PBE+D3(BJ) run on LiAlI4 [Pban] finished: unit cell volume = 444.7 Å³, number of atoms in the cell = 12, volume per atom = 37.05 Å³